* W2MoS3Se3 (space group Cm): rev-vdW-DF2 unit cell volume (18 atoms) 353.4 Å³
* Th2(CN2)N2 (space group Immm): DFT (r2SCAN) unit cell volume (Z = 2) 277.1 Å³
* LiScNiSi (space group F-43m): Hartree-Fock unit cell volume 227.6 Å³, number of formula units Z 4, volume per atom 14.22 Å³
* Al2RhSe5 (space group Pmn21): r2SCAN+rVV10 conventional cell volume 725.4 Å³, number of atoms in the cell 32
* Ge (germanium): DFT (r2SCAN) volume of the unit cell (8 atoms) 183.2 Å³
* Na2Be2Ni7ScAl12O36 (space group P1): DFT (r2SCAN) unit cell volume (Z = 1) 544.2 Å³, volume per atom 9.070 Å³
* HfPd2Cu (space group I4/mmm): r2SCAN+SOC conventional cell volume 121.9 Å³, number of atoms in the cell 8
* Zr2TiS4 (space group C2/m): DFT (r2SCAN) cell volume V 271.6 Å³, number of formula units Z 2, volume per atom 19.40 Å³